r²SCAN run on ZnPt2MgBa in I-4m2 finished: quadrupole coupling size (Mg) = 3.03 MHz, highest NQR line (Mg) = 0.910 MHz, field gradient Vzz (Zn) = 1.91 ×10²¹ V/m², field gradient's asymmetry (Zn) = 0.00, quadrupole coupling size (Zn) = 5.64 MHz, highest NQR line (Zn) = 1.69 MHz
r2SCAN+rVV10 run on ZnRbCl3 in Cmc21 finished: quadrupole coupling size (Zn) = 13.2 MHz, highest NQR line (Zn) = 3.88 MHz
r²SCAN run on BiTaTi4 in P-1 finished: quadrupole coupling size (Bi) = 113 MHz, highest NQR line (Bi) = 17.6 MHz
r2SCAN+rVV10 run on Zr2NaAsTe2 in R-3m finished: quadrupole coupling size (Zr) = 6.71 MHz, highest NQR line (Zr) = 2.01 MHz, field gradient Vzz (As) = 0.39 ×10²¹ V/m², field gradient's asymmetry (As) = 0.00, quadrupole coupling size (As) = 2.94 MHz, highest NQR line (As) = 1.47 MHz
r²SCAN run on LiHSeO3 in P212121 finished: quadrupole coupling size (H) = 0.171 MHz, highest NQR line (H) = 0.137 MHz, field gradient Vzz (Se) = -37.5 ×10²¹ V/m², field gradient's asymmetry (Se) = 0.41
r²SCAN run on GaRbH2AsO4F3 in C2/c finished: quadrupole coupling size (Ga) = 25.8 MHz, highest NQR line (Ga) = 13.1 MHz, field gradient Vzz (H) = 2.98 ×10²¹ V/m², field gradient's asymmetry (H) = 0.14, quadrupole coupling size (H) = 0.206 MHz, highest NQR line (H) = 0.162 MHz
r2SCAN+U run on CuAl2P4O14 in P21/c finished: quadrupole coupling size (Al) = 2.71 MHz, highest NQR line (Al) = 0.792 MHz
r²SCAN run on BaIn(BO3)F2 in P63/m finished: quadrupole coupling size (In) = 95.5 MHz, highest NQR line (In) = 15.9 MHz, field gradient Vzz (B) = 2.70 ×10²¹ V/m², field gradient's asymmetry (B) = 0.00, quadrupole coupling size (B) = 2.65 MHz, highest NQR line (B) = 1.32 MHz